Computed values

Calculations on NaGdTiO4 [Pbcm] with r2SCAN+U+rVV10 yield a unit cell volume (Z = 4) of 351.1 Å³ and a volume per atom of 12.54 Å³.

With r2SCAN, we obtain for LiAl3P2S2 [Pmc21, #26] a unit cell volume of 324.0 Å³, a number of atoms in the cell of 16 and a volume per atom of 20.25 Å³.

With HSE06, we obtain for the lithium copper titanium sulfide Li2Cu2TiS4 [I-42m, #121] a unit cell volume of 342.9 Å³, a number of atoms in the cell of 18 and a volume per atom of 19.05 Å³.

Calculations on PtTi5O12 [P2/c] with r2SCAN+U yield a conventional cell volume (36 atoms) of 373.0 Å³.

Calculations on GdCu4Au [F-43m] with r2SCAN yield a unit cell volume of 357.4 Å³, a number of formula units Z of 4 and a volume per atom of 14.89 Å³.

With r2SCAN, we obtain for LaAgAl6 [P4/mmm] a cell volume of 162.7 Å³, a number of atoms in the cell of 8 and a volume per atom of 20.34 Å³.

With MACE-MPA-0 (machine-learned potential), we obtain for CsCl-type CoSi [Pm-3m, #221] a volume of the conventional unit cell of 20.81 Å³ and a number of atoms in the cell of 2.

With PBEsol+D3, we obtain for Sn2H2Cl4 [P21/c, #14] (remark: doubtful: it relaxed to a cell whose proportions differ from the given one's by over 8%) a cell volume V of 362.4 Å³ and a number of atoms in the cell of 16.

With r2SCAN, we obtain for Fe6CN2 [C2/m, #12] a volume of the conventional unit cell (18 atoms) of 179.6 Å³.

With PBEsol, we obtain for TaFeAs [P-62m] a unit cell volume of 122.6 Å³, a number of formula units Z of 3 and a volume per atom of 13.62 Å³.

With r2SCAN, we obtain for the nickel platinum germanide NiPtGe [P4/nmm, #129] a unit-cell volume (6 atoms) of 88.98 Å³.

Calculations on KAg2BN2 [I4/mmm, #139] with PBE yield a volume of the unit cell of 185.8 Å³, a number of atoms in the cell of 12 and a volume per atom of 15.48 Å³.